First-principles data

We ran r2SCAN+rVV10 on R-3 TiNb3O6(10-11) on F-43m AlSb(110) and found that its work of separation (WoS) is 1.29 J/m², its shortest distance across the interface is 1.79 Å and its interface dipole (ID) is -0.82 eV.
We ran r2SCAN+rVV10 on tetragonal LuPO4(110)/cubic BaSnO3(100) and found that its work of separation (WoS) is 0.973 J/m², its shortest distance across the interface is 2.08 Å and its interface dipole (ID) is 1.26 eV.